[r2SCAN+rVV10] MgSr2F6 (space group I4/mmm): V/N = 13.0 Å³/atom